Calculated properties

Q: What does DFT-HSE06 give for a Cd vacancy in ZnCd3Se4 (P-43m, No. 215) (remark: further charges may be stable)?
A: The ε(2+/0) − E_v is 0.41 eV, the E_c − ε(2+/0) is 1.29 eV, the ε(0/2-) − E_v is 0.82 eV and the E_c − ε(0/2-) is 0.88 eV.

Task: estimate the DFT-HSE06 result for a Li interstitial in O1-nickel(IV) oxide (P-3m1, No. 164).
Answer: ε(1+/0) − E_v 2.40 eV and E_c − ε(1+/0) 0.09 eV